Calculated properties

r2SCAN gives orthorhombic FeRhPt (#63) a R(450 nm) of 68 %, a R(550 nm) of 67 %, a R(633 nm) of 68 % and a R(650 nm) of 68 %.
r2SCAN gives orthorhombic Y₂Rh₄Ge₃ (#64) a R(450 nm) of 51 %, a R(550 nm) of 53 %, a R(633 nm) of 51 % and a R(650 nm) of 51 %.
r²SCAN+rVV10 predicts that tetragonal Sr₂RhBiN (#123) has a R(450 nm) of 46 %, a R(550 nm) of 47 %, a R(633 nm) of 47 % and a R(650 nm) of 46 %.
r2SCAN gives tetragonal MgAu₆Ge (#123) a R(450 nm) of 54 %, a R(550 nm) of 66 %, a R(633 nm) of 71 % and a R(650 nm) of 72 %.
r2SCAN predicts that monoclinic Ti₄NbMn (#12) has a R(450 nm) of 59 %, a R(550 nm) of 57 %, a R(633 nm) of 57 % and a R(650 nm) of 57 %.
r2SCAN gives tetragonal CoIr₃ (#123) a R(450 nm) of 73 %, a R(550 nm) of 74 %, a R(633 nm) of 75 % and a R(650 nm) of 75 %.
r2SCAN predicts that tetragonal CaMg₃In₄ (#123) has a R(450 nm) of 71 %, a R(550 nm) of 72 %, a R(633 nm) of 80 % and a R(650 nm) of 81 %.
r2SCAN predicts that Y2Ag4Zn3 (Fmmm) has a R(450 nm) of 53 %, a R(550 nm) of 51 %, a R(633 nm) of 61 % and a R(650 nm) of 63 %.
r2SCAN predicts that rhombohedral Y₈Ge₃Se₄S (#166) has a R(450 nm) of 32 %, a R(550 nm) of 32 %, a R(633 nm) of 34 % and a R(650 nm) of 34 %.
r2SCAN gives cubic LaYCuAg (#216) a R(450 nm) of 47 %, a R(550 nm) of 34 %, a R(633 nm) of 56 % and a R(650 nm) of 56 %.
r2SCAN predicts that Y2Al2Ge3 (C2/m) has a R(450 nm) of 48 %, a R(550 nm) of 48 %, a R(633 nm) of 49 % and a R(650 nm) of 49 %.
r2SCAN predicts that tetragonal Mg₄AgAu₅ (#123) has a R(450 nm) of 84 %, a R(550 nm) of 85 %, a R(633 nm) of 85 % and a R(650 nm) of 86 %.
r2SCAN predicts that tetragonal Sc₂OsTl (#123) has a R(450 nm) of 49 %, a R(550 nm) of 53 %, a R(633 nm) of 57 % and a R(650 nm) of 57 %.
r²SCAN+rVV10 gives AlSnSe (R-3m) a R(450 nm) of 31 %, a R(550 nm) of 29 %, a R(633 nm) of 28 % and a R(650 nm) of 27 %.
r2SCAN gives orthorhombic Mg₃TiPt₄ (#51) a R(450 nm) of 60 %, a R(550 nm) of 60 %, a R(633 nm) of 58 % and a R(650 nm) of 57 %.
r²SCAN+rVV10 gives monoclinic KCuSe₃ (#15) a R(450 nm) of 27 %, a R(550 nm) of 28 %, a R(633 nm) of 34 % and a R(650 nm) of 35 %.
r2SCAN gives BaSrAuSi3 (Fmmm) a R(450 nm) of 41 %, a R(550 nm) of 42 %, a R(633 nm) of 39 % and a R(650 nm) of 39 %.
r2SCAN predicts that BaMnAgP (P4/nmm) has a R(450 nm) of 35 %, a R(550 nm) of 32 %, a R(633 nm) of 34 % and a R(650 nm) of 34 %.
r2SCAN predicts that tetragonal Mg₅Zn₃ (#140) has a R(450 nm) of 87 %, a R(550 nm) of 86 %, a R(633 nm) of 86 % and a R(650 nm) of 86 %.
r2SCAN predicts that trigonal Sc₃NS₂ (#164) has a R(450 nm) of 12 %, a R(550 nm) of 21 %, a R(633 nm) of 45 % and a R(650 nm) of 50 %.
r2SCAN gives hexagonal Sc₅P₃ (#193) a R(450 nm) of 36 %, a R(550 nm) of 34 %, a R(633 nm) of 43 % and a R(650 nm) of 45 %.
r2SCAN gives CaSc2Pd9 (R-3m) a R(450 nm) of 53 %, a R(550 nm) of 55 %, a R(633 nm) of 60 % and a R(650 nm) of 61 %.
r2SCAN gives rhombohedral CuAu₃Zn₄ (#166) a R(450 nm) of 59 %, a R(550 nm) of 60 %, a R(633 nm) of 76 % and a R(650 nm) of 81 %.
r2SCAN gives orthorhombic Y₄Co₃Ge₈ (#25) a R(450 nm) of 46 %, a R(550 nm) of 45 %, a R(633 nm) of 44 % and a R(650 nm) of 44 %.
r2SCAN gives orthorhombic Mg₆AgGa₅ (#65) a R(450 nm) of 76 %, a R(550 nm) of 73 %, a R(633 nm) of 70 % and a R(650 nm) of 74 %.
r2SCAN gives orthorhombic Pd₈Ga₂Te (#71) a R(450 nm) of 55 %, a R(550 nm) of 61 %, a R(633 nm) of 61 % and a R(650 nm) of 61 %.
r2SCAN predicts that Ag2CdGeO4 (I-4) has a R(450 nm) of 18 %, a R(550 nm) of 17 %, a R(633 nm) of 17 % and a R(650 nm) of 17 %.
r2SCAN gives cubic PtAlSn (#216) a R(450 nm) of 39 %, a R(550 nm) of 26 %, a R(633 nm) of 48 % and a R(650 nm) of 54 %.
r²SCAN+rVV10 predicts that trigonal Cs₃Pb₂Cl₉ (#164) has a R(450 nm) of 8 %, a R(550 nm) of 9 %, a R(633 nm) of 12 % and a R(650 nm) of 10 %.
r2SCAN predicts that trigonal SrCaZn₂In₂ (#164) has a R(450 nm) of 45 %, a R(550 nm) of 63 %, a R(633 nm) of 64 % and a R(650 nm) of 64 %.
r²SCAN+U predicts that tetragonal CaCuMg₆O₈ (#123) has a R(450 nm) of 9 %, a R(550 nm) of 7 %, a R(633 nm) of 7 % and a R(650 nm) of 6 %.
r2SCAN gives SrZnIn2 (Cmcm) a R(450 nm) of 54 %, a R(550 nm) of 55 %, a R(633 nm) of 54 % and a R(650 nm) of 54 %.